First-principles data

formula	symmetry	functional	ħω_p (minimum over directions) [eV]	maximum plasma frequency over all directions [eV]	root-mean-square band velocity at EF [10⁵ m/s]	ρ × λ [10⁻¹⁶ Ω m²]	ρλ along the best axis [10⁻¹⁶ Ω m²]	product of bulk resistivity and mean free path along the least favourable axis [10⁻¹⁶ Ω m²]
Zr2TcH6	I4/mmm	r2SCAN	2.64	3.83	3.96	18.9	16.7	25.7